r2SCAN meta-GGA predicts that VCu3O6 (Cmc21) has an electron mass parallel to the c-axis of 1.4 m0 and an effective electron mass in the a direction of 7.2 m0.
r2SCAN+U+rVV10 predicts that AcFe2Cl8 (P-1) has an effective electron mass in the a direction of 19 m0 and an effective electron mass along b* of 29 m0.
r2SCAN+rVV10 predicts that BaSr2Al2P4 (C2/m) has an effective mass of electrons along the crystallographic b axis of 0.17 m0, an effective electron mass at 13° to the c direction of 0.99 m0 and a m_e* at 13° from the (100) plane normal of 1.4 m0.
r2SCAN+rVV10 predicts that (O2)Bi2F6 (Cmce) has an effective electron mass in the a direction of 3.2 m0, an electron mass parallel to the c-axis of 22 m0 and an effective mass of electrons along the crystallographic b axis of 36 m0.